Calculated properties

We ran HSE on DyCdGa in P-62m and found that its Seebeck coefficient α at 300 K without doping is -11 μV/K, its Seebeck coefficient α at 600 K without doping is -19 μV/K and its Seebeck coefficient α at 900 K without doping is -22 μV/K.

When GeAsP in P21 is calculated with r2SCAN+SOC (remark: The undoped crystal's own electrons and holes change the coefficient by 10 μV/K or more up to 10¹⁸ per cm³ at 900 K, and the second set's often at heavier doping and lower temperature too. Those values hang on the gap, and on giving electrons and holes the same relaxation time. r2SCAN usually makes a gap too narrow. HSE06 gives these bands a gap of 1.42 eV), the thermopower S (undoped, best-conducting direction, 600 K) is -59 μV/K, the thermopower S (undoped, best-conducting direction, 900 K) is -35 μV/K, the undoped Seebeck coefficient along the second-best conducting direction at 600 K is -331 μV/K, the undoped Seebeck coefficient along the second-best conducting direction at 900 K is -252 μV/K, the Seebeck coefficient S of the undoped material at 600 K along the principal axis of lowest conductivity is -448 μV/K and the Seebeck coefficient S of the undoped material at 900 K along the principal axis of lowest conductivity is -308 μV/K.

When CaGa2As2 in P63/mmc is calculated with HSE06+SOC, the Sa (undoped, 300 K) is -275 μV/K, the Sa (undoped, 600 K) is -194 μV/K, the Sa (undoped, 900 K) is -193 μV/K, the intrinsic Scc(600 K) is 264 μV/K and the intrinsic Scc(900 K) is 202 μV/K.

We ran r2SCAN+SOC on Zr2SeS3 in C2/m (remark: The undoped crystal's own electrons and holes change the coefficient by 10 μV/K or more up to 10¹⁹ per cm³ at 900 K, and the second set's often at heavier doping and lower temperature too. Those values hang on the gap, and on giving electrons and holes the same relaxation time. r2SCAN usually makes a gap too narrow. HSE06 gives these bands a gap of 1.26 eV) and found that its thermopower S (undoped, best-conducting direction, 600 K) is -90 μV/K, its thermopower S (undoped, best-conducting direction, 900 K) is -113 μV/K, its undoped Seebeck coefficient along the second-best conducting direction at 600 K is -371 μV/K, its undoped Seebeck coefficient along the second-best conducting direction at 900 K is -290 μV/K, its Seebeck coefficient S of the undoped material at 600 K along the principal axis of lowest conductivity is -64 μV/K and its Seebeck coefficient S of the undoped material at 900 K along the principal axis of lowest conductivity is -44 μV/K.

We ran r2SCAN+SOC on Ca2ZnAsN in P21/m (remark: The undoped crystal's own electrons and holes change the coefficient by 10 μV/K or more up to 10¹⁸ per cm³ at 900 K, and the second set's often at heavier doping and lower temperature too. Those values hang on the gap, and on giving electrons and holes the same relaxation time. r2SCAN usually makes a gap too narrow. HSE06 gives these bands a gap of 1.45 eV) and found that its Seebeck coefficient α at 600 K without doping is 505 μV/K and its Seebeck coefficient α at 900 K without doping is 364 μV/K.

We ran HSE06+SOC on ZrGeTe4 in Cmc21 and found that its Sa (undoped, 300 K) is -225 μV/K, its Sa (undoped, 600 K) is -171 μV/K, its Sa (undoped, 900 K) is -92 μV/K, its undoped b-axis Seebeck coefficient at 300 K is -224 μV/K, its undoped b-axis Seebeck coefficient at 600 K is -99 μV/K and its undoped b-axis Seebeck coefficient at 900 K is -58 μV/K.

We ran r2SCAN+SOC on SrCuScS3 in Cmcm (remark: The undoped crystal's own electrons and holes change the coefficient by 10 μV/K or more up to 10¹⁸ per cm³ at 900 K, and the second set's often at heavier doping and lower temperature too. Those values hang on the gap, and on giving electrons and holes the same relaxation time. r2SCAN usually makes a gap too narrow) and found that its Sa (undoped, 600 K) is -105 μV/K, its Sa (undoped, 900 K) is -169 μV/K, its undoped b-axis Seebeck coefficient at 600 K is -498 μV/K, its undoped b-axis Seebeck coefficient at 900 K is -339 μV/K, its intrinsic Scc(600 K) is 206 μV/K and its intrinsic Scc(900 K) is 208 μV/K.

We ran r2SCAN+SOC on CuAs3O8 in C2/m (remark: The undoped crystal's own electrons and holes change the coefficient by 10 μV/K or more up to 10²⁰ per cm³ at 300 K, up to 10²¹ at 600 K and up to 10²¹ at 900 K, and the second set's often at heavier doping and lower temperature too. Those values, of which some even have their sign reversed, hang on the gap, and on giving electrons and holes the same relaxation time. r2SCAN usually makes a gap too narrow. HSE06 gives these bands a gap of 0.96 eV; The holes are so heavy that they may hop rather than move in bands, which the calculation assumes) and found that its Seebeck coefficient α at 300 K without doping is -178 μV/K, its Seebeck coefficient α at 600 K without doping is -131 μV/K and its Seebeck coefficient α at 900 K without doping is -121 μV/K.